DFT results

formula; space group; method; real part of the dielectric function at 633 nm; imaginary permittivity ε″ at 633 nm
cubic Ta6PtSn; Pm-3; DFT (r2SCAN); -2.8; 38
tetragonal MgCu5Al2; P4/mmm; DFT (r2SCAN); 0.34; 7.1
hexagonal Sc3Ni7B2; P6_3/mmc; DFT (r2SCAN); -6.8; 22
tetragonal Ba2AgAu3Al4; P-4m2; DFT (r2SCAN); -8.9; 16
La6Mg2CoN; I4/m; DFT (r2SCAN); -1.7; 16
Zr5Sn3B; P63/mcm; DFT (r2SCAN); 11; 20
Ba3Ga2Ge2; C2/m; DFT (r2SCAN); 8.1; 13
orthorhombic Ni2SnBi; Pmmn; DFT (r2SCAN); -5.7; 16
cubic Cu2ZnGa; Fm-3m; DFT (r2SCAN); -3.9; 29
tetragonal Zr6CuAg; I4/mmm; DFT (r2SCAN); -10; 23
tetragonal LaAgGa3; I-4m2; DFT (r2SCAN); 5.3; 24
hexagonal Sc2GeTe; P6_3/mmc; DFT (r2SCAN); 5.3; 15
tetragonal La3MgAg2; P4/mmm; DFT (r2SCAN); -5.0; 14
tetragonal Ca4AgAu5; P4/mmm; DFT (r2SCAN); -8.5; 10
cubic Ti2Co6C; Fm-3m; DFT (r2SCAN); 16; 46
BaRhBi2; Cmcm; r2SCAN+rVV10; -0.74; 15
tetragonal CaMg8Ir4; I4/mmm; DFT (r2SCAN); -2.7; 12
hexagonal Hf5Zr; P-62m; DFT (r2SCAN); 2.6; 29
rhombohedral SrZr3N4; R-3m; DFT (r2SCAN); -4.3; 1.7
rhombohedral Sc2NSe; R-3m; DFT (r2SCAN); 11; 4.7
orthorhombic CaAu10Al2; Fmmm; DFT (r2SCAN); -16; 16
hexagonal Sc4BiP3; P6_3/mmc; DFT (r2SCAN); 6.9; 15
orthorhombic HfSe5; Cmcm; r2SCAN+rVV10; 3.0; 19
orthorhombic Sr4Au3Zn; Pmm2; DFT (r2SCAN); -7.1; 6.3